HSE06 run on orthorhombic LiBH4 finished: calculated min. direct gap = 8.43 eV
r2SCAN run on ScMn2B6 (space group Immm), spins alternating (010) planes finished: mean atomic volume = 8.7 Å³ per atom
r2SCAN+U run on BaTm2NiO5 (space group Immm) (remark: 4f levels left out) finished: calculated energy gap = 2.75 eV
r2SCAN+rVV10 run on YAg(100) on BaSrTi2O6(110) [perovskite (100)] (remark: this method failed a lab check: work of separation) finished: separation work = 3.11 J/m²
r2SCAN+rVV10 run on CsHoCoSe3 (space group Cmcm), at 300 K finished: median v_g of heat-carrying phonons along the κ_max direction = 1.3 km/s, median relaxation time τ of the heat carriers in the direction of maximum thermal conductivity = 10 ps
r2SCAN run on BaSrPtO3 (space group C2/m) finished: G = 52.6 GPa, E = 135 GPa, negative ratio of transverse to axial strain = 0.29, ρ = 7.88 g/cm3, bulk modulus −V(∂P/∂V) = 100 GPa, universal anisotropy index (5G_V/G_R + K_V/K_R − 6) = 0.88
r2SCAN+rVV10 run on a-Si54C46 (density 2.253 g/cm³) (remark: a learned potential made the glass) finished: harmonic heat capacity at 500 K = 0.997 J g⁻¹ K⁻¹, harmonic heat capacity at 600 K = 1.05 J g⁻¹ K⁻¹
r2SCAN run on NiAl2TiO6 (space group R3) finished: G = 116 GPa, E = 299 GPa
HSE06 run on PtSnSe4 (space group C2/m) finished: calculated monolayer bandgap E_g = 1.55 eV
r2SCAN run on Ba3PaPu2O9 (space group C2/m) finished: E_above_hull = 27 meV atom⁻¹, cohesive energy of the solid = 6.40 eV per atom, ρ = 8.15 g/cm3, heat of formation with spin-orbit effects included = -3.441 eV per atom
r2SCAN with HSE06 band edges run on TaN/Si(100) Schottky contact (remark: this method failed a lab check: a barrier's change between two nitrides or other such compounds on Si or Ge) finished: barrier height Φ_Bn = 0.636 eV, barrier height Φ_Bp = 0.483 eV
r2SCAN run on ZrTi2NiPd3As4 (space group Pm) finished: plasma frequency ω_p = 0.87 eV, r.m.s. Fermi speed = 1.84 ×10⁵ m/s, ρλ = 133 ×10⁻¹⁶ Ω m², ħω_p,min = 0.61 eV, highest plasma frequency ω_p in any direction = 1.00 eV, ρλ product along the best axis = 99.8 ×10⁻¹⁶ Ω m²
r2SCAN run on BaSrAuSi3 (space group Fmmm) finished: plasma frequency ω_p = 1.32 eV, r.m.s. Fermi speed = 3.21 ×10⁵ m/s, ρλ = 98.9 ×10⁻¹⁶ Ω m², ħω_p,min = 1.03 eV, highest plasma frequency ω_p in any direction = 1.70 eV, ρλ product along the best axis = 63.4 ×10⁻¹⁶ Ω m²
r2SCAN run on La2Pt3GaSi4 (space group Ibam), (101)-oriented surface finished: surface formation energy = 1.24 J/m²
r2SCAN run on Ag5BiS6 (space group C2/m) finished: T_vis of a 10 nm film = 57 %, spectral width of the hyperbolic regime = 0.92 eV, average interband ε₂ between 800 and 2500 nm = 24
r2SCAN run on LaSnSe (space group P4/nmm), neutral tin-on-lanthanum antisite defect (Sn_La), 24-atom cell finished: D(E) averaged from about 0.4 eV below to about 0.4 eV above E_F = 0.424 states/eV per atom
r2SCAN+rVV10 run on CsNaPtBi2 (space group Cmcm) finished: calculated energy gap = 0.31 eV
r2SCAN+rVV10 and r2SCAN run on ZnBeTe2 (space group P-4m2) (remark: signs depend on the cell's orientation) finished: piezoelectric charge constant (d15) = 2.9 pC/N, piezoelectric charge constant (d31) = 1.1 pC/N
PBEsol run on Rb2MgZnF6 (space group Fm-3m) finished: formation enthalpy = -2.91 eV per atom
HSE06 run on Cs4BrCl3 (space group Pm-3m) finished: calculated min. direct gap = 5.87 eV, calculated electronic band gap E_g with SOC included = 5.71 eV, calculated minimum direct band gap with spin-orbit coupling = 5.71 eV
r2SCAN run on TiNb14Ir (space group Cmmm) finished: magnetic moment at the Ti site = 0.53 Bohr magnetons
HSE06 run on In3Ga3P4As2 (space group P3m1) (remark: doubtful: it includes the strain energy of another functional's geometry) finished: formation enthalpy = -0.37 eV per atom
r2SCAN + SOC run on FrAsH (space group C2/m) finished: spin splitting ΔE_VB = 0.00 meV, valence-band linear Rashba/Dresselhaus spin-splitting coefficient = 0.00 eV Å, spin-splitting energy ΔE (CB) = 0.00 meV, spin-splitting coefficient α_CB = 0.00 eV Å
r2SCAN with HSE06 band edges run on RbSmO2 (space group R-3m), chlorine-on-oxygen substitution (Cl_O) (remark: further charges may be stable; 4f levels left out) finished: ε(+/0) − E_v = 4.90 eV, E_c − ε(+/0) = 0.03 eV
r2SCAN run on Re2P on CdSe(0001) finished: γ_int = 1.54 J/m²
r2SCAN run on LiCaN (space group Pnma) finished: avg. Bader vol. (Li) = 3.3 Å3, avg. Bader vol. (Ca) = 14.3 Å3, avg. Bader vol. (N) = 24.8 Å3
WC run on HfZr3Co4Zn2 (space group C2) finished: D(E) averaged from about 0.4 eV below to about 0.4 eV above E_F = 0.889 states/eV per atom
r2SCAN+rVV10 run on RhSbS4 (space group C2/m) finished: avg. Bader vol. (Rh) = 13.8 Å3, avg. Bader vol. (Sb) = 15.2 Å3, avg. Bader vol. (S) = 23.9 Å3
r2SCAN+rVV10 run on Bi2Se3O10(110) on hexagonal MoS2(0001) finished: separation work = 0.198 J/m², shortest distance across the interface = 2.96 Å, interface dipole (ID) = -0.0221 eV
r2SCAN run on Ag2ZnAl3 (space group P63/mmc) finished: bulk elastic modulus = 97 GPa
r2SCAN run on Hf3Ti3NiSb2 (space group P-62m) finished: maximum ρλ over the transport axes = 176 ×10⁻¹⁶ Ω m²
r2SCAN+rVV10 with HSE06 band edges run on Ge3Sb2O9 (space group P63/m), Cl on O's site, site 12i at 0.1 0.43 0.1, in the growth that favours it most finished: formation energy in the +1 charge state with the Fermi level at the valence band maximum = -0.64 eV, formation energy in the 0 charge state with the Fermi level at the valence band maximum = 2.39 eV, formation energy in the -1 charge state with the Fermi level at the valence band maximum = 3.90 eV